DFT results

At the r²SCAN level, RaRuF6 [R-3m] shows a unit cell volume (hexagonal axes, Z = 3) of 369.6 Å³ and a volume per atom of 15.40 Å³.
At the r²SCAN+U level, CrV4O6 [P1] shows a cell volume (11 atoms) of 111.8 Å³.
According to HSE06, LiSrAlF6 (LiSAF) has a unit cell volume (Z = 2) of 231.3 Å³.
At the PBEsol level, L10 FePt [P4/mmm] shows a unit cell volume of 26.81 Å³ and a number of atoms in the cell of 2.
At the r²SCAN level, ErCuW2O8 [P2/c] shows a unit cell volume (24 atoms) of 288.0 Å³.
According to r²SCAN+rVV10, BaZnSnS4 [Fdd2] has a cell volume V (Z = 32) of 5936 Å³.
At the r²SCAN level, NdScNi4 [F-43m] shows a unit cell volume (24 atoms) of 351.1 Å³.
At the r²SCAN+U level, MoO3 [Pc] shows a unit cell volume (40 atoms) of 583.2 Å³ and a volume per atom of 14.58 Å³.
At the PBE level, NaBi3O4(IO3)2 [P1] shows a unit cell volume (16 atoms) of 283.2 Å³.
At the HSE12s level, LuC2 [C2/c] shows a volume of the unit cell of 156.9 Å³ and a number of formula units Z of 4.
At the LAK level, PbCl2-type ThS2 shows a unit-cell volume (12 atoms) of 282.5 Å³.
According to SevenNet-l3i5 (machine-learned potential), Ba4Nb2O9 [P6_3/m] has a conventional cell volume of 551.7 Å³ and a number of formula units Z of 2.
At the r²SCAN+rVV10 level, Ga2Al2N3Sb [Cm] shows a conventional cell volume of 264.8 Å³ and a number of atoms in the cell of 16.
According to PBE, SrPbVI6 [R3] has a unit cell volume (hexagonal axes, 27 atoms) of 1253 Å³.
At the HSE06 level, Na3AlF6 [P21/c] shows a volume of the unit cell of 236.6 Å³, a number of atoms in the cell of 20 and a volume per atom of 11.83 Å³.
At the r²SCAN level, Hf2Mn [P-3m1] shows a volume of the conventional unit cell of 58.26 Å³ and a number of formula units Z of 1.